Simulation summary

| Crystal | Symmetry | Functional | Remark | Total spin moment per formula unit [μB] |
|---|---|---|---|---|
| VMoO3 | R-3 | r2SCAN+U | - | 0.00 |
| LaTi2GaC | P4/mmm | SCAN+rVV10 | another spin order may be lower | 1.39 |
| trigonal Co₅Fe₆Ni | P-3m1 | PBEsol+SOC | another spin order may be lower | 25.57 |
| rhombohedral N₈Sc₅Zr₃ | R-3m | r²SCAN | - | 0.00 |
| cubic O₆Sr₂TaTc | Fm-3m | GGA-PBEsol | - | 2.0 |
| La2CoFeO6 | P4/mmm | GGA-PBE | another spin order may be lower | 4.50 |
| MnSnTeO6 | P321 | r2SCAN+U | the magnetic order is undecided | 1.67 |
| monoclinic CuO₉P₂Zn₃ | C2/m | r²SCAN | - | 0.00 |
| AgCu2PSe4 | Pmn21 | r²SCAN | - | 0.00 |
| tetragonal Ba₂CuF₂Te₂ | P-4m2 | r2SCAN+rVV10 | - | 0.00 |
| Zr5Ge3 | P63/mcm | vdW-DF-cx | - | 0.00 |
| orthorhombic CoCu₂S₄Sn | Fmm2 | HSE | - | 0.00 |
| orthorhombic Fe₂ReSi₃ | Cmmm | GGA-PBEsol | another spin order may be lower | 3.32 |
| orthorhombic Mo₂O₃ | Pbcn | r2SCAN+U | - | 0.00 |
| NiO | Fm-3m | HSEsol | in its own antiferromagnetic order | 0.00 |
| Co(BrO4)2·6H2O | P-3m1 | r2SCAN+rVV10 | - | 3.00 |